| crystal | space group | method | result |
|---|---|---|---|
| Ag2F4Li | Fddd | DFT-r2SCAN | unit-cell volume 749.8 Å³; number of atoms in the cell 56 |
| alpha-O3U | P-3m1 | SevenNet-0 (machine-learned potential) | cell volume (4 atoms) 51.98 Å³ |
| AlF2H | Cc | DFT-r2SCAN | unit cell volume 162.6 Å³; number of formula units Z 4 |
| Se2Cl2 | Aea2 | r2SCAN+D4 | unit-cell volume (16 atoms) 545.9 Å³; volume per atom 34.12 Å³ |
| NiPt4RuSi4 | Pm | PET-OMat-S (machine-learned potential) | volume of the unit cell (10 atoms) 144.9 Å³ |
| BiIn3O7 | Cmcm | DFT-r2SCAN | unit cell volume (44 atoms) 564.6 Å³ |
| SiSn | P-6m2 | DFT (LDA) | unit cell volume 103.2 Å³; number of atoms in the cell 4; volume per atom 25.80 Å³ |
| BaCuPaSe4 | P21/m | r2SCAN+rVV10 | cell volume (Z = 2) 359.0 Å³ |
| NbSi8W3 | P4/mmm | PET-OMAD-S (machine-learned potential) | cell volume 163.5 Å³; number of atoms in the cell 12 |
| Al7Mn7Ni2 | Pmmm | DFT-r2SCAN | conventional cell volume 207.2 Å³; number of atoms in the cell 16 |
| Cd4B6O12S | I-43m | DFT-r2SCAN | cell volume V 502.8 Å³; number of atoms in the cell 46; volume per atom 10.93 Å³ |
| AlLu3Ni8 | P63/mmc | DFT-r2SCAN | unit cell volume 333.6 Å³; number of atoms in the cell 24 |
| CuSbSeTe | R3m | DFT-r2SCAN | cell volume V (hexagonal axes) 319.5 Å³; number of formula units Z 3 |
| TlLi2Sb | Fm-3m | DFT (LDA) | unit-cell volume 320.9 Å³; number of atoms in the cell 16 |
| Nb2SSe3 | P-6m2 | GFN1-xTB (tight binding) | cell volume V 206.0 Å³; number of atoms in the cell 12 |
| AlCaIrO5 | C2/c | DFT-r2SCAN | cell volume 384.6 Å³; number of atoms in the cell 32 |
| Ti2CSb | P63/mmc | DFT-HSE06 | unit cell volume (8 atoms) 117.1 Å³ |
| Hg2Ho | P6/mmm | DFT-PBEsol | cell volume V 67.74 Å³; number of atoms in the cell 3; volume per atom 22.58 Å³ |
| F3In2La2N3 | Pm | DFT-PBEsol | volume of the unit cell 159.0 Å³; number of atoms in the cell 10 |
| Cl7FeTe | P1 | r2SCAN+D3(BJ) | unit-cell volume (18 atoms) 505.3 Å³ |
| NbZr2O6 | Immm | DFT-PBE | conventional cell volume (Z = 2) 196.7 Å³ |
| Bi2Ca4O | I4/mmm | vdW-DF3-opt1 | volume of the unit cell 358.5 Å³; number of atoms in the cell 14 |
| CdNb2Se6 | P42/mnm | DFT-PBE | cell volume (Z = 2) 469.8 Å³ |
| AsCdScSe | R3m | DFT-PBEsol | unit cell volume (hexagonal axes, Z = 3) 333.8 Å³ |